Task: estimate the r2SCAN result for rhombohedral Sc2AsSe (R-3m, #166) (spin-orbit: if heavy).
Answer: r2SCAN resistivity of a square wire of width 8 nm at 300 K, including any spin-orbit correction 36.3 μΩ-cm